Calculated properties

Q: What does DFT (PBEsol) give for fluorite-type PtSn2?
A: The conventional cell volume is 268.4 Å³ and the number of formula units Z is 4.

Q: What does r2SCAN meta-GGA give for In4SnTe5 (indium tin telluride) [No. 139]?
A: The unit cell volume (20 atoms) is 614.1 Å³.

Q: What does TPSS give for Ru2PtAl3 [P4/mmm]?
A: The volume of the unit cell is 82.08 Å³ and the number of formula units Z is 1.

Task: estimate the PET-MAD-S 1.6 (machine-learned potential) result for Al3As2Sb [Imm2].
Answer: cell volume V 299.8 Å³, number of atoms in the cell 12 and volume per atom 24.99 Å³